DFT results

With r2SCAN, we obtain for tetragonal Hf3Si (P42/n) a volume of the conventional unit cell (32 atoms) of 633.3 Å³.
With rVV10, we obtain for ZrHf2S2Se4 (C2) a volume of the conventional unit cell (18 atoms) of 449.8 Å³ and a volume per atom of 24.99 Å³.
With r2SCAN+SOC, we obtain for hexagonal BaCuSi (P-6m2) a volume of the conventional unit cell of 75.33 Å³, a number of formula units Z of 1 and a volume per atom of 25.11 Å³.
With PBEsol, we obtain for monoclinic In2Al5P2Sb5 (Cm) a volume of the conventional unit cell of 776.1 Å³ and a number of atoms in the cell of 28.
Calculations on monoclinic KCuMgS2 (P2/c) with r2SCAN yield a volume of the conventional unit cell of 236.1 Å³ and a number of formula units Z of 2.
Calculations on rhombohedral CdGaSbTe (R3m) with r2SCAN yield a volume of the conventional unit cell (hexagonal axes, 12 atoms) of 382.3 Å³.
With r2SCAN, we obtain for orthorhombic In3PAs2 (Imm2) a volume of the conventional unit cell of 330.5 Å³ and a number of formula units Z of 2.
Calculations on orthorhombic LaBiFe2O6 (Pmn21) with r2SCAN yield a volume of the conventional unit cell (20 atoms) of 243.9 Å³ and a volume per atom of 12.19 Å³.
With r2SCAN+rVV10, we obtain for tetragonal Sr8Sb4OF2 (I4/mmm) a volume of the conventional unit cell of 956.1 Å³, a number of formula units Z of 2 and a volume per atom of 31.87 Å³.
With PBEsol, we obtain for tetragonal CuIn2 (P4/nmm) a volume of the conventional unit cell (6 atoms) of 120.2 Å³.
With r2SCAN, we obtain for monoclinic Li3Zn2Be2Al3S10 (P21) a volume of the conventional unit cell (40 atoms) of 738.8 Å³.
Calculations on tetragonal PdCu4 (I4/m) with AM05 yield a volume of the conventional unit cell (Z = 2) of 120.3 Å³.